DFT results

| formula | symmetry | functional | remark | net magnetic moment [μB per formula unit] |
|---|---|---|---|---|
| Co4PtNi4 | I4/mmm | DFT (PBEsol) | - | 9.55 |
| CoS | P42/mnm | r2SCAN meta-GGA | - | 0.00 |
| O5Sr2Ti2 | P4/mmm | r2SCAN+U | - | 0.00 |
| spinel Co3Se4 | - | r2SCAN meta-GGA | the magnetic order is undecided | 0.00 |
| B4Co4La6LiNaZn2 | P4mm | r2SCAN+rVV10 | - | 1.09 |
| C2CsN3 | P1 | DFT (PBEsol) | - | 0.00 |
| C5TaTc4WZr4 | P4mm | r2SCAN meta-GGA | - | 0.00 |
| HfNb2C3 | P-3m1 | DFT (PBEsol) | - | 0.00 |
| BHfO | P-3m1 | r2SCAN+rVV10 | - | 0.00 |
| CrPdPt3 | Cm | DFT (PBEsol) | another spin order may be lower | 1.42 |
| Al2LaO6Ti | P4/mmm | HSE06 hybrid DFT | another spin order may be lower | 1.0 |
| MnCoS | F-43m | DFT-LDA | another spin order may be lower | 4.00 |
| F7Rb2Zn2 | Cmmm | r2SCAN meta-GGA | - | 0.00 |
| Fe2OSe | P4/mmm | r2SCAN+rVV10 | - | 0.00 |
| BaCsGaNi | Cmcm | r2SCAN meta-GGA | - | 0.38 |
| Ge2Zr3 | P4/mbm | r2SCAN meta-GGA | - | 0.00 |
| rhombohedral LaFeO3 | R-3c | MS-PBEl | other calculations of this phase find no net moment | 4.57 |
| PtSc2Si3 | Fmmm | r2SCAN meta-GGA | - | 0.00 |
| FeGa | Pm-3m | DFT (PBEsol) | - | 0.68 |
| CoB2O4 | C2/c | DFT (PBEsol) | not the ground state | 3.00 |
| CsF2NpS | Cmcm | r2SCAN meta-GGA | - | 4.0 |
| InTaTi2 | P4/mmm | r2SCAN meta-GGA | - | 0.00 |
| AsTe3Zr3 | P21/m | r2SCAN meta-GGA | - | 0.00 |
| O10RbV4 | C2/m | r2SCAN meta-GGA | the magnetic order is undecided | 0.00 |